First-principles data

compound  space group  method  field gradient Vzz (La) [×10²¹ V/m²]  field gradient's asymmetry (La)  quadrupole coupling size (La) [MHz]  highest NQR line (La) [MHz]
LaMg9Pt2  I41/amd  DFT (r2SCAN)  -2.80  0.00  13.9  2.99